First-principles data

orthorhombic Si3C2Ge (Imm2) by MACE-MPA-0 (machine-learned potential) → conventional cell volume 159.4 Å³, number of formula units Z 2, volume per atom 13.28 Å³